Q: What does r2SCAN+rVV10 give for trigonal GaSiAsS (space group P3m1) (at T = 600 K)?
A: The lattice contribution to the thermal conductivity along a within one grain of size 100 nm is 12 W/mK, the single-grain lattice thermal conductivity κ_l (b axis, 100 nm grain) is 12 W/mK and the c-axis lattice thermal conductivity of a single 100 nm grain is 0.63 W/mK.

Task: estimate the DFT (r2SCAN) result for monoclinic BiNbO4 (bismuth niobate) (space group C2/c) (at T = 300 K).
Answer: lattice contribution to the thermal conductivity along a within one grain of size 100 nm 1.7 W/mK, single-grain lattice thermal conductivity κ_l (b axis, 100 nm grain) 1.4 W/mK and c-axis lattice thermal conductivity of a single 100 nm grain 1.8 W/mK

Q: What does r2SCAN+rVV10 give for trigonal MnS2 (manganese disulfide) (space group P-3m1) (at T = 600 K)?
A: The lattice contribution to the thermal conductivity along a within one grain of size 100 nm is 18 W/mK, the single-grain lattice thermal conductivity κ_l (b axis, 100 nm grain) is 18 W/mK and the c-axis lattice thermal conductivity of a single 100 nm grain is 1.0 W/mK.

Q: What does DFT (r2SCAN) give for rhombohedral SrTi(BO3)2 (space group R-3) (at T = 600 K)?
A: The lattice contribution to the thermal conductivity along a within one grain of size 100 nm is 3.1 W/mK, the single-grain lattice thermal conductivity κ_l (b axis, 100 nm grain) is 3.1 W/mK and the c-axis lattice thermal conductivity of a single 100 nm grain is 1.5 W/mK.

Q: What does r2SCAN+rVV10 give for Rb2PrCl5 (space group Pnma) (at 300 K)?
A: The lattice contribution to the thermal conductivity along a within one grain of size 100 nm is 0.48 W/mK, the single-grain lattice thermal conductivity κ_l (b axis, 100 nm grain) is 0.85 W/mK and the c-axis lattice thermal conductivity of a single 100 nm grain is 0.52 W/mK.

Q: What does r2SCAN+U give for BaMoSbO6 (space group P312) (at 600 K)?
A: The lattice contribution to the thermal conductivity along a within one grain of size 100 nm is 2.1 W/mK, the single-grain lattice thermal conductivity κ_l (b axis, 100 nm grain) is 2.1 W/mK and the c-axis lattice thermal conductivity of a single 100 nm grain is 0.93 W/mK.

Q: What does DFT (r2SCAN) give for monoclinic Ca2SiO4 (C2S) (space group P21/c) (at T = 600 K)?
A: The lattice contribution to the thermal conductivity along a within one grain of size 100 nm is 2.2 W/mK, the single-grain lattice thermal conductivity κ_l (b axis, 100 nm grain) is 1.9 W/mK and the c-axis lattice thermal conductivity of a single 100 nm grain is 2.1 W/mK.

Task: estimate the r2SCAN+U result for orthorhombic Cr2SiO4 (chromium(II) orthosilicate) (space group Fddd) (at T = 600 K).
Answer: lattice contribution to the thermal conductivity along a within one grain of size 100 nm 5.3 W/mK, single-grain lattice thermal conductivity κ_l (b axis, 100 nm grain) 2.3 W/mK and c-axis lattice thermal conductivity of a single 100 nm grain 7.3 W/mK

Task: estimate the DFT (r2SCAN) result for rhombohedral BaMg2V2O8 (space group R-3) (at T = 600 K).
Answer: lattice contribution to the thermal conductivity along a within one grain of size 100 nm 2.2 W/mK, single-grain lattice thermal conductivity κ_l (b axis, 100 nm grain) 2.2 W/mK and c-axis lattice thermal conductivity of a single 100 nm grain 1.1 W/mK

Task: estimate the r2SCAN+U result for Ag2CuMnO4 (space group P2/m) (at 300 K).
Answer: lattice contribution to the thermal conductivity along a within one grain of size 100 nm 4.8 W/mK, single-grain lattice thermal conductivity κ_l (b axis, 100 nm grain) 16 W/mK and c-axis lattice thermal conductivity of a single 100 nm grain 8.6 W/mK

Task: estimate the DFT (r2SCAN) result for Zr3Pt4Sb4 (space group I-42m) (at 300 K).
Answer: lattice contribution to the thermal conductivity along a within one grain of size 100 nm 4.2 W/mK, single-grain lattice thermal conductivity κ_l (b axis, 100 nm grain) 4.2 W/mK and c-axis lattice thermal conductivity of a single 100 nm grain 3.7 W/mK

Task: estimate the DFT (r2SCAN) result for monoclinic Ba2N2F (space group C2/c) (at T = 300 K) (remark: metallic, and in good metals electrons carry most of the heat; the lattice part leaves out scattering by electrons, so may be too high).
Answer: lattice contribution to the thermal conductivity along a within one grain of size 100 nm 0.82 W/mK, single-grain lattice thermal conductivity κ_l (b axis, 100 nm grain) 1.7 W/mK and c-axis lattice thermal conductivity of a single 100 nm grain 1.9 W/mK

Q: What does DFT (r2SCAN) give for tetragonal ordered Sr0.5Ca0.5FeAsF (space group P4mm) (at T = 600 K)?
A: The lattice contribution to the thermal conductivity along a within one grain of size 100 nm is 2.4 W/mK, the single-grain lattice thermal conductivity κ_l (b axis, 100 nm grain) is 2.4 W/mK and the c-axis lattice thermal conductivity of a single 100 nm grain is 1.2 W/mK.

Q: What does r2SCAN+rVV10 give for CuIn2AsTe2 (space group I-4m2) (at 300 K)?
A: The lattice contribution to the thermal conductivity along a within one grain of size 100 nm is 4.8 W/mK, the single-grain lattice thermal conductivity κ_l (b axis, 100 nm grain) is 4.8 W/mK and the c-axis lattice thermal conductivity of a single 100 nm grain is 2.7 W/mK.

Q: What does r2SCAN+U give for rhombohedral CsCr(CO3)2 (space group R-3) (at T = 600 K)?
A: The lattice contribution to the thermal conductivity along a within one grain of size 100 nm is 2.0 W/mK, the single-grain lattice thermal conductivity κ_l (b axis, 100 nm grain) is 2.0 W/mK and the c-axis lattice thermal conductivity of a single 100 nm grain is 0.63 W/mK.

Task: estimate the r2SCAN+rVV10 result for tetragonal ordered AlSb0.5P0.5 (space group I-42d) (at T = 600 K).
Answer: lattice contribution to the thermal conductivity along a within one grain of size 100 nm 5.3 W/mK, single-grain lattice thermal conductivity κ_l (b axis, 100 nm grain) 5.3 W/mK and c-axis lattice thermal conductivity of a single 100 nm grain 4.9 W/mK

Q: What does DFT (r2SCAN) give for trigonal BaSiTeO6 (space group P312) (at T = 600 K)?
A: The lattice contribution to the thermal conductivity along a within one grain of size 100 nm is 4.2 W/mK, the single-grain lattice thermal conductivity κ_l (b axis, 100 nm grain) is 4.2 W/mK and the c-axis lattice thermal conductivity of a single 100 nm grain is 1.9 W/mK.

Q: What does DFT (r2SCAN) give for orthorhombic AgScTe2O8 (space group Cmmm) (at T = 600 K)?
A: The lattice contribution to the thermal conductivity along a within one grain of size 100 nm is 3.1 W/mK, the single-grain lattice thermal conductivity κ_l (b axis, 100 nm grain) is 1.6 W/mK and the c-axis lattice thermal conductivity of a single 100 nm grain is 3.6 W/mK.

Q: What does DFT (r2SCAN) give for trigonal CaPdTeO6 (space group P-31c) (at T = 300 K)?
A: The lattice contribution to the thermal conductivity along a within one grain of size 100 nm is 11 W/mK, the single-grain lattice thermal conductivity κ_l (b axis, 100 nm grain) is 11 W/mK and the c-axis lattice thermal conductivity of a single 100 nm grain is 3.4 W/mK.

Task: estimate the DFT (r2SCAN) result for tetragonal Ca2ZnBiN (space group P4/mmm) (at T = 600 K) (remark: metallic, and in good metals electrons carry most of the heat; the lattice part leaves out scattering by electrons, so may be too high).
Answer: lattice contribution to the thermal conductivity along a within one grain of size 100 nm 1.5 W/mK, single-grain lattice thermal conductivity κ_l (b axis, 100 nm grain) 1.5 W/mK and c-axis lattice thermal conductivity of a single 100 nm grain 1.8 W/mK

Q: What does r2SCAN+U give for spiroffite (Mn2Te3O8) (at T = 300 K)?
A: The lattice contribution to the thermal conductivity along a within one grain of size 100 nm is 1.7 W/mK, the single-grain lattice thermal conductivity κ_l (b axis, 100 nm grain) is 1.3 W/mK and the c-axis lattice thermal conductivity of a single 100 nm grain is 1.7 W/mK.

Task: estimate the r2SCAN+rVV10 result for tetragonal CuZnMnSnSe4 (space group I-4) (at T = 300 K).
Answer: lattice contribution to the thermal conductivity along a within one grain of size 100 nm 1.1 W/mK, single-grain lattice thermal conductivity κ_l (b axis, 100 nm grain) 1.1 W/mK and c-axis lattice thermal conductivity of a single 100 nm grain 0.72 W/mK

Task: estimate the DFT (r2SCAN) result for scheelite-type lutetium orthovanadate (space group I41/a) (at T = 600 K).
Answer: lattice contribution to the thermal conductivity along a within one grain of size 100 nm 2.9 W/mK, single-grain lattice thermal conductivity κ_l (b axis, 100 nm grain) 2.9 W/mK and c-axis lattice thermal conductivity of a single 100 nm grain 2.5 W/mK

Task: estimate the DFT (r2SCAN) result for hexagonal Nd3AgSiS7 (space group P63) (at T = 300 K).
Answer: lattice contribution to the thermal conductivity along a within one grain of size 100 nm 1.1 W/mK, single-grain lattice thermal conductivity κ_l (b axis, 100 nm grain) 1.1 W/mK and c-axis lattice thermal conductivity of a single 100 nm grain 2.6 W/mK

Task: estimate the r2SCAN+U result for monoclinic Na4FePtO6 (space group C2) (at T = 600 K).
Answer: lattice contribution to the thermal conductivity along a within one grain of size 100 nm 2.6 W/mK, single-grain lattice thermal conductivity κ_l (b axis, 100 nm grain) 2.4 W/mK and c-axis lattice thermal conductivity of a single 100 nm grain 1.8 W/mK

Task: estimate the r2SCAN+U result for tetragonal AlVSbO6 (space group P42nm) (at T = 600 K).
Answer: lattice contribution to the thermal conductivity along a within one grain of size 100 nm 6.2 W/mK, single-grain lattice thermal conductivity κ_l (b axis, 100 nm grain) 6.2 W/mK and c-axis lattice thermal conductivity of a single 100 nm grain 6.7 W/mK

Task: estimate the r2SCAN+rVV10 result for CsGaS2-mC16 (at T = 300 K).
Answer: lattice contribution to the thermal conductivity along a within one grain of size 100 nm 1.0 W/mK, single-grain lattice thermal conductivity κ_l (b axis, 100 nm grain) 0.56 W/mK and c-axis lattice thermal conductivity of a single 100 nm grain 3.4 W/mK

Q: What does DFT (r2SCAN) give for tetragonal CaHfV2O8 (space group I-4m2) (at T = 600 K)?
A: The lattice contribution to the thermal conductivity along a within one grain of size 100 nm is 2.2 W/mK, the single-grain lattice thermal conductivity κ_l (b axis, 100 nm grain) is 2.2 W/mK and the c-axis lattice thermal conductivity of a single 100 nm grain is 2.8 W/mK.

Task: estimate the r2SCAN+U result for orthorhombic WOF3 (space group P212121) (at T = 600 K).
Answer: lattice contribution to the thermal conductivity along a within one grain of size 100 nm 0.94 W/mK, single-grain lattice thermal conductivity κ_l (b axis, 100 nm grain) 1.7 W/mK and c-axis lattice thermal conductivity of a single 100 nm grain 1.2 W/mK

Q: What does r2SCAN+U give for monoclinic NbVO4 (space group P2/c) (at T = 600 K)?
A: The lattice contribution to the thermal conductivity along a within one grain of size 100 nm is 4.2 W/mK, the single-grain lattice thermal conductivity κ_l (b axis, 100 nm grain) is 3.3 W/mK and the c-axis lattice thermal conductivity of a single 100 nm grain is 5.4 W/mK.

Task: estimate the r2SCAN+rVV10 result for rhombohedral RbHoSe2 (space group R-3m) (at T = 300 K).
Answer: lattice contribution to the thermal conductivity along a within one grain of size 100 nm 3.1 W/mK, single-grain lattice thermal conductivity κ_l (b axis, 100 nm grain) 3.1 W/mK and c-axis lattice thermal conductivity of a single 100 nm grain 1.6 W/mK

Task: estimate the r2SCAN+U+rVV10 result for monoclinic Co2(TeO3)Cl2 (space group P21/m) (at T = 300 K).
Answer: lattice contribution to the thermal conductivity along a within one grain of size 100 nm 2.5 W/mK, single-grain lattice thermal conductivity κ_l (b axis, 100 nm grain) 2.8 W/mK and c-axis lattice thermal conductivity of a single 100 nm grain 0.99 W/mK